La₄Ge₃ (I4̄3d, cubic) by r2SCAN + spin-orbit coupling (remark: The undoped crystal's own electrons and holes change the coefficient by 10 μV/K or more up to 10¹⁹ per cm³ at 300 K, up to 10²⁰ at 600 K and up to 10²⁰ at 900 K, and the second set's often at heavier doping and lower temperature too. Those values, of which some even have their sign reversed, hang on the overlap, and on giving electrons and holes the same relaxation time. r2SCAN can close a real gap. HSE06 gives these bands no gap) → undoped conductivity over relaxation time (300 K) 3.0 ×10¹⁸ per Ω m s, undoped conductivity over relaxation time (600 K) 6.2 ×10¹⁸ per Ω m s, undoped conductivity over relaxation time (900 K) 10 ×10¹⁸ per Ω m s